When Li2MnSnSe4 in I-4 is calculated with RS-DDH, the magnetic moment is 0.00 μB per formula unit. When tetragonal TiMg2Sc2 in I4/mmm, No. 139 is calculated with r²SCAN, the magnetic moment is 0.00 μB per formula unit. We ran HSE on triclinic Ir2Ti6Sr7NaO24 in P1, No. 1 and found that its magnetic moment is 3.00 μB per formula unit. When Cs2Os2O9 in Cm is calculated with r²SCAN, the magnetic moment is 0.00 μB per formula unit. We ran GGA-PBEsol on tetragonal VZrN2 in P4/mmm, No. 123 (remark: doubtful; another spin order may be lower) and found that its magnetic moment is 0.56 μB per formula unit. When cubic CoGe53 in F-43m, No. 216 is calculated with r²SCAN, the magnetic moment is 1.11 μB per formula unit. When monoclinic Hg2AgCsSi2Te6 in P2/c, No. 13 is calculated with r2SCAN+rVV10, the magnetic moment is 0.00 μB per formula unit. We ran PBEsol+U+SOC on tetragonal MnCsOSe in P4/nmm, No. 129 (remark: not the ground state) and found that its magnetic moment is 4.01 μB per formula unit. When NiGa2S4 in P-3m1 is calculated with r2SCAN+rVV10, the magnetic moment is 0.00 μB per formula unit. When tetragonal Ni2TlTe2 in I4/mmm, No. 139 is calculated with r²SCAN, the magnetic moment is 1.11 μB per formula unit. When orthorhombic HfSc2N3 in Immm, No. 71 is calculated with r²SCAN, the magnetic moment is 0.00 μB per formula unit. When tetragonal CuAlBr4 (copper(I) tetrabromoaluminate) in P-42c, No. 112 is calculated with r2SCAN+rVV10, the magnetic moment is 0.00 μB per formula unit.